Computed values

Tl2ErBr5 (#15); r2SCAN+rVV10; conduction-band effective mass along b 0.41 m0; electron effective mass m_e* at 2° from c 0.92 m0; electron effective mass m* along a direction tilted 2° from the reciprocal axis a* 3.8 m0
layered perovskite KLaTiO4, calculated at 300 K; DFT (r2SCAN); a-axis κ_ph within one 100 nm crystallite 3.8 W m⁻¹ K⁻¹; b-axis κ_ph within one 100 nm crystallite 3.8 W m⁻¹ K⁻¹; c-axis κ_ph within one 100 nm crystallite 1.0 W m⁻¹ K⁻¹
Al3O3N (R-3m); DD-RSH-CAM; calculated energy gap 7.32 eV
zinc thiogallate (ZnGa2S4) (#111), Li substitutional on Zn (LiZn); r2SCAN with HSE06 band edges (remark: further charges may be stable); unpaired-spin count for q = 0 1; unpaired-spin count for q = -1 0.00
NaAsSe2 (#166); RPA@r2SCAN (remark: doubtful: it includes the strain energy of another functional's geometry); formation energy from the elements -0.58 eV/atom
IrPtGe4 (#141); DFT (r2SCAN); N_5d(E_F) of Ir in states/(eV·Ir atom) 0.18; N_5d(E_F) of Pt in states/(eV·Pt atom) 0.10; N_4s(E_F) of Ge in states/(eV·Ge atom) 0.035; N_4p(E_F) of Ge in states/(eV·Ge atom) 0.18
LiCrP2S6 (#15); r2SCAN+rVV10; in-plane electron mass 6.5 m0; n-type DOS effective mass 5.7 m0; 300 K effective density of conduction-band states N_C 3.4e+20 per cm³; energy difference from the first conduction band to the next with the same spin 0.00 eV; hole effective mass 4.8 m0; effective mass of holes within the layers 5.0 m0
Mg2Zn7 (R-3m); DFT (r2SCAN); interband imaginary permittivity ε″ at 0.5 eV 143; interband imaginary permittivity ε″ at 0.75 eV 86; interband imaginary permittivity ε″ at 1 eV 65; interband imaginary permittivity ε″ at 1.25 eV 54; interband imaginary permittivity ε″ at 1.5 eV 46; interband imaginary permittivity ε″ at 2 eV 28